AgCuF6Ir in P4_2nm, #102 was studied in DFT (r2SCAN), where its electric field gradient asymmetry η at the silver nucleus equals 0.71, its principal component of the electric field gradient at the copper site equals 17.9 ×10²¹ V/m², its electric field gradient asymmetry η at the copper nucleus equals 0.16, its magnitude of the Cu quadrupole coupling constant equals 95.2 MHz and its Cu NQR frequency ν_NQR (highest line) equals 47.8 MHz.

NScZr in P-6m2, #187 was studied in DFT (r2SCAN), where its minimum Sc–N interatomic distance equals 2.17 Å, its minimum Zr–N interatomic distance equals 2.32 Å and its Zr–Zr nearest-neighbor distance equals 3.19 Å.

Within DFT (r2SCAN), Cs2Ga9Rb in I-4m2, #119 is found to have a ⟨q_Bader⟩(Cs) of 0.67 e, a ⟨q_Bader⟩(Rb) of 0.73 e and a ⟨q_Bader⟩(Ga) of -0.23 e.

Within r2SCAN+rVV10, NiPdTe4 in P2/m, #10 is found to have a bulk modulus K of 59 GPa.

CoScTi in P-62m, #189 was studied in DFT (r2SCAN), where its ε1 at 633 nm equals 7.5 and its imaginary part of the relative permittivity at 633 nm equals 19.

Within DFT (r2SCAN), DyOSn in P4/nmm, #129 (remark: not the ground state) is found to have a mean atomic volume of 20.6 Å³ per atom.

Within r2SCAN with HSE06 band edges, the Li_{Sr} defect in AgAsO4Sr in Cmcm, #63 (remark: further charges may be stable) is found to have a zero-phonon line for electron capture in charge state 0 of 1.81 eV, an avg. phonon energy (e⁻ capture at q = 0) of 51 meV, a classical energy barrier to non-radiative electron capture by the defect in charge state 0 of 0.12 eV, a peak emission energy Eem for electron capture at charge 0 (if radiative) of 0.71 eV and a 300 K emission peak width (FWHM) for capture of a CBM electron by the 0 charge state of 0.64 eV.

Cs3AuTe2 in R-3c was studied in r2SCAN+rVV10, where its n-type DOS effective mass equals 0.42 m_e, its effective density of states in the conduction band at 300 K equals 6.7e+18 cm⁻³, its energy separation between the two lowest conduction bands equals 0.63 eV, its mh* equals 2.7 m_e, its density-of-states mass md* for holes equals 3.8 m_e and its valence-band effective DOS at 300 K equals 1.9e+20 cm⁻³.